Calculated properties

GeSe2Sn (space group P21/m), freestanding sheet, 2 layers; r2SCAN+rVV10; energy of cleavage 0.49 J m⁻²
Se4SnZr (space group Pmn21), freestanding sheet, 1 layer; r2SCAN+D3(BJ); energy of cleavage 0.31 J m⁻²
silicon monotelluride (SiTe) (space group P-3m1), freestanding sheet, 2 layers; rVV10; energy of cleavage 0.39 J m⁻²
GeScSe3 (space group Cmc21), freestanding sheet, 1 layer; vdW-DF-C09; energy of cleavage 0.33 J m⁻²